Simulation summary

compound  symmetry  case  functional  remark  result  experiment
Ca2 Cd1 S2 Se2 Zn1  No. 25  superlattice, 1/1 stacking  r²SCAN  doubtful  direction-averaged hole mass mh (harmonic mean) 1.969 m0  -
Mg3 Ti1 Zn8  No. 156  Sn at the Mg position (next to 4 Mg and 12 Zn), 1/9 substitution  r²SCAN  -  DOS within ~0.4 eV of EF 0.471 states/eV per atom  -
Cr1 Mn5 O24 P6  No. 1  -  r2SCAN+U  -  elastic tensor component C44 62.6 GPa; elastic tensor component C55 60.1 GPa; elastic tensor component C66 27.4 GPa; elastic tensor component C14 0.6 GPa; elastic tensor component C15 -6.1 GPa; elastic tensor component C16 -17.3 GPa  -
paraelectric BaAl2O4(0001) contacted by rhombohedral Bi(0001)  -  -  r2SCAN+rVV10 with HSE06 band edges  this method failed a lab check: a barrier's change between two metals on one substrate  n-type barrier height 2.63 eV; p-type barrier height 3.00 eV  -
alpha-Sn  -  -2% axial strain in the [110] direction  GGA-PBEsol  -  DOS within ~0.2 eV of EF 0.072 states/eV per atom; strain-induced change in total energy 2.330 meV/atom; applied uniaxial stress (σ > 0 for tension) -1.009 GPa  -
F6 Hg1 Pb1  No. 148  -  r²SCAN  -  EFG tensor eigenvalue Vzz for Pb -5.14 ×10²¹ V/m²; EFG asymmetry parameter η at the Pb site 0.00; EFG tensor eigenvalue Vzz for F 15.2 ×10²¹ V/m²; EFG asymmetry parameter η at the F site 0.28  -
Sn3GeO8  C2/m  -  HSE  -  calculated Eg 2.86 eV  -
Ba1 Li2 Mg1 O8 P2  No. 147  -  HSE  -  calculated minimum direct band gap 7.97 eV; calculated band-gap energy (incl. SOC) 7.88 eV  -
InSbS  Cm  -  r2SCAN+rVV10  -  vibrational contribution to the free energy at 50 K 27 meV/atom; vibrational contribution to the free energy at 100 K 21 meV/atom; vibrational contribution to the free energy at 298 K -39 meV/atom; vibrational contribution to the free energy at 600 K -190 meV/atom; vibrational contribution to the free energy at 1000 K -451 meV/atom  -
I1 N1 Sr2  No. 166  -  r2SCAN+rVV10  -  gravimetric heat capacity at constant volume (298 K) 0.296 J g⁻¹ K⁻¹  -
La1 Rb3 S6 Tm2  No. 12  -  r2SCAN+rVV10  -  energy spacing of the two uppermost valence bands 0.00 eV  -
melt-quenched amorphous antimony-selenium (31 at.% Sb and 69 at.% Se)  -  -  r2SCAN+rVV10  this method failed its lab check; its conductivities tend to be low  Allen–Feldman κ at 100 K 0.144 W/m·K; Allen–Feldman κ at 150 K 0.153 W/m·K; Allen–Feldman κ at 200 K 0.156 W/m·K; Allen–Feldman κ at 250 K 0.158 W/m·K; Allen–Feldman κ at 400 K 0.160 W/m·K; Allen–Feldman κ at 500 K 0.160 W/m·K  -
Ga2 Mg2 O5  No. 12  spin polarisation off  r²SCAN  -  ρ_calc 4.85 g/cm3; crystal binding energy relative to isolated atoms 5.06 eV/atom  -
S1 Sb2 Sn2 Te4  No. 164  -  r2SCAN+rVV10  has imaginary modes; may be too low, without LO-TO splitting  highest lattice vibrational frequency 201 cm⁻¹  -
SnSe2 monolayer supported on Os(0001)  -  -  r2SCAN+rVV10 with HSE06 band edges  the sheet didn't stay whole; this method failed a lab check: a barrier's change between two contacts, against spectra  n-type barrier height 0.208 eV; p-type barrier height 1.23 eV  -
MgVO3  Cmcm  -1% uniaxial strain along [001]  HSE06+BSE  -  lowest direct exciton binding energy 3.321 eV; photon energy of the first optically allowed exciton resonance 2.885 eV  -
Mn2 Nb1 Te6  No. 12  -  PBEsol+DMFT  -  highest long-lived on-site d-electron moment in the paramagnetic (PM) phase 3.544 Bohr magnetons; largest unscreened (instantaneous) d-shell local moment 3.762 Bohr magnetons  -
Ga2 La3 Sc1  No. 72  -  r²SCAN  -  DOS at the Fermi level 0.64 per eV per atom  -
rock-salt NiO  -  -  r2SCAN+D3  D3 may have made this false; with HSE06's ε∞  highest Γ-point phonon frequency including LO-TO splitting 602 cm⁻¹; zone-centre longitudinal optic mode frequency 602 cm⁻¹  zone-centre LO phonon = 560 cm⁻¹ (298 K, black NiO, infrared)
rock-salt TiC  Fm-3m  -  rVV10  -  ΔHf -0.79 eV/atom  formation enthalpy = -179.6 kJ/mol, or -0.9307 eV/atom (B1, 298 K)
C1 In4 La9  No. 87  -  r²SCAN  -  La 5d PDOS per atom integrated over occupied states 2.0; occupied La 5d band center relative to the Fermi level -1.42 eV; La 4f PDOS per atom integrated over occupied states 0.1; occupied La 4f band center relative to the Fermi level -1.00 eV; In 5s PDOS per atom integrated over occupied states 1.2; occupied In 5s band center relative to the Fermi level -5.24 eV  -
Pu3 Si2  No. 127  -  PET-OMat-S (machine-learned potential)  -  ΔHf -0.46 eV/atom  -
Ba2Sr4As3F2  I4/mmm  -  r2SCAN+rVV10  -  400–700 nm absorption cross section per volume of a sphere in water in the small-particle limit 7.2 μm²/μm³; 700–1350 nm absorption cross section per volume of a sphere in water in the small-particle limit 5.6 μm²/μm³  -
Er2Ti2O7  Fd-3m  -  r²SCAN  -  mean force-constant self-term for Er 194 N/m; mean force-constant self-term for Ti 292 N/m; mean force-constant self-term for O 202 N/m  -